First-principles data

Task: estimate the r2SCAN result for rhombohedral GdZnPO (R-3m) (evaluated at temperature T = 600 K).
Answer: frequency below which heat is carried (50%) 50 cm-1 and frequency below which heat is carried (90%) 118 cm-1

Q: What does r²SCAN+rVV10 give for amorphous Ge–Se (39 at.% Ge and 61 at.% Se) (remark: a learned potential made the glass)?
A: The electronic dielectric constant is 8.03 and the static dielectric constant is 13.5.

Task: estimate the HSE06 result for neutral La on the Ca site in tetragonal CaLaSe2 (I4_1/amd) (supercell size: 32 atoms).
Answer: density of states within about 0.4 eV of the Fermi level 0.316 states/eV per atom

Q: What does r²SCAN+U give for Ba3Mn2TiO9 (P63/mmc)?
A: The Curie Weiss temperature is -75 K.

Task: estimate the r2SCAN result for orthorhombic LaIrB (Cmce).
Answer: field gradient Vzz (La) -6.48 ×10²¹ V/m², field gradient's asymmetry (La) 0.54, quadrupole coupling size (La) 32.3 MHz, highest NQR line (La) 6.71 MHz, field gradient Vzz (B) 1.93 ×10²¹ V/m² and field gradient's asymmetry (B) 0.95

Task: estimate the r2SCAN result for tetragonal Au2Ge2Bi (I4/mmm).
Answer: permittivity at 633 nm (ε1) -17 and permittivity at 633 nm (ε2) 38

Q: What does r2SCAN give for LaCuGaGe2 (I-4m2)?
A: The electrons per atom (filled shells, Ga 4s) is 1.0, the band centre from the Fermi level (filled shells, Ga 4s) is -7.49 eV, the electrons per atom (filled shells, Ga 4p) is 2.1, the band centre from the Fermi level (filled shells, Ga 4p) is -4.69 eV, the electrons per atom (filled shells, Ge 4s) is 1.3 and the band centre from the Fermi level (filled shells, Ge 4s) is -8.81 eV.

Task: estimate the r²SCAN+rVV10 result for Ba8Bi3AsBr4 (R-3m).
Answer: formation energy -1.74 eV/atom

Task: estimate the r2SCAN result for Pt3AgP (C2/m).
Answer: electrons per atom (filled shells, Pt 5d) 8.9, band centre from the Fermi level (filled shells, Pt 5d) -3.60 eV, electrons per atom (filled shells, Ag 4d) 9.9, band centre from the Fermi level (filled shells, Ag 4d) -4.20 eV, electrons per atom (filled shells, P 3p) 3.4 and band centre from the Fermi level (filled shells, P 3p) -6.33 eV

Task: estimate the r²SCAN+rVV10 shifted to the HSE06 gap result for monoclinic Zn2PaBr8 (C2/m).
Answer: onset of direct absorption at 1 per μm 4.24 eV, calculated onset above band gap 0.98 eV, onset of direct absorption at 10 per μm 5.97 eV, direct absorption at 589 nm 0.00 per μm and efficiency of an ideal solar cell 0.5 μm thick by direct absorption 0.1 %

Q: What does r2SCAN give for orthorhombic Cr5Ir6Ga (Immm)?
A: The mean Bader charge (Cr) is 0.99 e, the mean Bader charge (Ir) is -0.94 e and the mean Bader charge (Ga) is 0.67 e.

Q: What does r²SCAN+rVV10 give for trigonal TlCaScBr6 (P-31c)?
A: The field gradient Vzz (Sc) is -0.33 ×10²¹ V/m², the field gradient's asymmetry (Sc) is 0.00, the quadrupole coupling size (Sc) is 1.77 MHz, the highest NQR line (Sc) is 0.380 MHz, the field gradient Vzz (Br) is 10.9 ×10²¹ V/m² and the field gradient's asymmetry (Br) is 0.87.

Task: estimate the r2SCAN result for a neutral missing Al atom in tetragonal ordered Ti2Ga2.5Al0.5 (P4/m) (Al-rich).
Answer: unrelaxed formation energy 2.54 eV and change of net moment 0.0 μB

Q: What does r²SCAN with HSE06 band edges give for Cl on O's site in Mg3ZnO4 (Pmmm) (site 2s at 0.5 0 0.24, in the growth that favours it most)?
A: The formation energy with Fermi level at valence band top (charge +1) is 0.12 eV and the formation energy with Fermi level at valence band top (charge 0) is 4.97 eV.

Q: What does r2SCAN give for gamma-CsPbI3 (Pnma) ((001) plane strained biaxially by +0.5%)?
A: The lowest optical phonon at the zone centre (negative if imaginary) is 16.55 cm⁻¹.

Task: estimate the Boltzmann equation in the hybrid HSE06 result for rhombohedral CaHf6TiCo6PtSb7As (R3m) (temperature: 300) (remark: k-mesh untested).
Answer: mean lattice thermal conductivity at 300 K by the Boltzmann equation in HSE06 7.50 W/(m K), lattice thermal conductivity in HSE06 at 300 K in the worst direction 2.60 W/(m K) and ratio of the lattice thermal conductivity in HSE06 at 300 K in the best direction to that in the worst 3.8